Q: What does DFT (r2SCAN) give for Zr2TiNi2Pd2As4 [#6]?
A: The E above hull is 32 meV per atom, the crystal binding energy relative to isolated atoms is 4.93 eV/atom, the total density of states (TDOS) at EF is 0.16 per eV per atom, the band-structure Sommerfeld coefficient γ_band is 4.3 mJ/(mol K²) and the crystal density is 7.79 g/cm3.